First-principles data

r²SCAN+rVV10 run on Ti(0001)/AgCuS(001) stack finished: minimum interfacial distance = 2.35 Å, interfacial dipole shift = -0.12 eV
DFT-r2SCAN run on Hf₅ZrIn₆ (Immm) finished: CIELAB lightness L* = 75, CIELAB a* (+ red, − green) = 1, yellowness (b*) = 3, CIELAB chroma C* = 3